Hf₃Ni₂IrGa₃ (space group No. 189) by DFT-r2SCAN → quadrupole coupling size (Ni) 23.1 MHz, highest NQR line (Ni) 11.5 MHz, field gradient Vzz (Ga) 3.67 ×10²¹ V/m², field gradient's asymmetry (Ga) 0.22, quadrupole coupling size (Ga) 15.2 MHz, highest NQR line (Ga) 7.64 MHz
P63/mmc MnSb(10-10) on Fm-3m NaBr(100), fit 2 by r2SCAN+rVV10 → shortest distance across 3.55 Å, interface dipole 0.258 eV
monolayer BiOCl on PtTe2 by r2SCAN+rVV10 → unrelaxed work of separation 0.218 J/m², spacing 3.411 Å, work function of the contact 4.393 eV, change of vacuum level on adding the sheet 0.111 eV
Ag₂GeP₂ (space group No. 122), n-type conduction by HSE06 with spin–orbit coupling → Seebeck coefficient at 300 K (doping 1e+18 per cm³) -320 μV/K, Seebeck coefficient at 300 K (doping 1e+19 per cm³) -145 μV/K, Seebeck coefficient at 300 K (doping 1e+20 per cm³) -36 μV/K
Ca2PdCu3Ga4 (space group P-4m2) by DFT-r2SCAN → absorption of a small sphere in water (400 to 700 nm) 28 μm²/μm³, absorption of a small sphere in water (700 to 1350 nm) 3.4 μm²/μm³
Ca₃Al₂As₄ (space group No. 15) by r2SCAN with spin–orbit coupling → undoped Seebeck coefficient (best conducting, 900 K) 450 μV/K, undoped Seebeck coefficient (second, 900 K) 187 μV/K, undoped Seebeck coefficient (third, 900 K) 15 μV/K
LaPt₂Si (space group No. 63) by DFT-r2SCAN → states at the Fermi level 0.57 per eV per atom
KSbSe₂ (space group No. 15) by DFT-PBEsol → energy of formation -0.67 eV per atom